Computed values

When a neutral O vacancy (6-fold site) in Ba2LaNbO6 in I4/m (40-atom cell) is calculated with DD-RSH-CAM (remark: doubtful), the net μ_spin per cell is 2 μB.
When W substituting for Si in SiN2 in Pa-3 (1 in 16) is calculated with DFT-LDA, the net μ_spin per cell is 2 μB and the maximum spin magnetic moment on a single atom is 1.377 μB.
We ran r²SCAN on V_Ag× in monoclinic AgGeTaO5 in C2/c (32-atom supercell) and found that its net μ_spin per cell is 1 μB and its maximum spin magnetic moment on a single atom is 0.213 μB.
When Hf_Lu in trigonal KLi2LuSb2 in P-3m1 (substituted fraction x = 1/4) is calculated with r2SCAN+rVV10, the net μ_spin per cell is 0.997 μB and the maximum spin magnetic moment on a single atom is 0.474 μB.
We ran r²SCAN on Co substituting for Bi in SrBi2O6 in P-31m (1 in 6) and found that its net μ_spin per cell is 2 μB and its maximum spin magnetic moment on a single atom is 1.365 μB.
We ran optPBE-vdW on V_As× (site 2 of 2) in monoclinic Ga6AlP5As2 in Cm (42-atom supercell) and found that its net μ_spin per cell is 1 μB and its maximum spin magnetic moment on a single atom is 0.185 μB.
When Ni substituting for Pd (next to 2 Au and 10 Pd) in Pd7Au in Fm-3m (1 in 28) is calculated with r²SCAN (remark: doubtful), the net μ_spin per cell is 11.19 μB.
We ran GGA-PBEsol on Te_Cu in delafossite ScCuO2 in R-3m (substituted fraction x = 1/7) and found that its net μ_spin per cell is 0.907 μB and its maximum spin magnetic moment on a single atom is 0.102 μB.
When Sn_P (site 1 of 2) in α-P3N5 in C2/c (substituted fraction x = 1/12) is calculated with rev-vdW-DF2 (remark: doubtful: the moment doesn't fit the electron count, so bands are partly filled on this k-mesh), the net μ_spin per cell is 0.874 μB and the maximum spin magnetic moment on a single atom is 0.156 μB.
When V_Se× in hexagonal ZrSSe in P6_3mc (24-atom supercell) is calculated with r2SCAN+rVV10 (remark: doubtful: the moment doesn't fit the electron count, so bands are partly filled on this k-mesh), the net μ_spin per cell is 1.761 μB and the maximum spin magnetic moment on a single atom is 0.235 μB.
We ran r²SCAN on Cl substituting for Se in Fr2PdSe2 in Immm (1 in 14) and found that its net μ_spin per cell is 1 μB and its maximum spin magnetic moment on a single atom is 0.434 μB.
When Te_As in orthorhombic CoAsS in Pca2_1 (substituted fraction x = 1/8) is calculated with DFT-LDA (remark: doubtful: the moment doesn't fit the electron count, so bands are partly filled on this k-mesh), the net μ_spin per cell is 0.627 μB and the maximum spin magnetic moment on a single atom is 0.095 μB.
We ran r²SCAN on a neutral Nb interstitial in Ba2BiNbO6 in R3 (30-atom cell) (remark: doubtful) and found that its net μ_spin per cell is 1 μB.
When a neutral In vacancy (site 2 of 5) in In5Al3As8 in Cm (32-atom cell) is calculated with DFT-LDA (remark: doubtful), the net μ_spin per cell is 0.494 μB and the maximum spin magnetic moment on a single atom is 0.334 μB.
When Ta_Sr in trigonal SrCaGe in P31m (substituted fraction x = 1/9) is calculated with GGA-PBEsol, the net μ_spin per cell is 0.913 μB and the maximum spin magnetic moment on a single atom is 0.186 μB.
We ran r2SCAN+rVV10 on Ti_W in monoclinic NiWO4 (substituted fraction x = 1/4) (remark: not the ground state) and found that its net μ_spin per cell is 6 μB and its maximum spin magnetic moment on a single atom is 1.514 μB.